Task: estimate the GGA-PBEsol result for tetragonal HgMg₂SeTe₂ [I-4m2].
Answer: volume of the unit cell 374.1 Å³ and number of formula units Z 2

Task: estimate the MACE-MPA-0 (machine-learned potential) result for TaNb2VC2 [P3m1].
Answer: cell volume (6 atoms) 79.67 Å³

Q: What does LDA give for monoclinic Ga₂In₂SSe₃ [Cm]?
A: The cell volume is 401.1 Å³ and the number of formula units Z is 2.

Task: estimate the MACE-MPA-0+D3(BJ) (machine-learned potential) result for Ga2Al2GeO8 [C2/m].
Answer: unit cell volume (26 atoms) 277.7 Å³

Q: What does r²SCAN+rVV10 give for triclinic SnIn₂O₅ [P1]?
A: The unit cell volume (Z = 3) is 295.7 Å³ and the volume per atom is 12.32 Å³.

Q: What does MACE-MPA-0 (machine-learned potential) give for Ge2Nb2O7 [C2/m]?
A: The unit cell volume (Z = 2) is 292.1 Å³ and the volume per atom is 13.28 Å³.

Q: What does GGA-PBEsol give for rhombohedral Bi₃Sc₂Sb₃S₁₂ [R3]?
A: The volume of the conventional unit cell (hexagonal axes, 60 atoms) is 1514 Å³ and the volume per atom is 25.24 Å³.

Q: What does r²SCAN+rVV10 give for monoclinic MnSe [Cm]?
A: The unit-cell volume (8 atoms) is 181.0 Å³.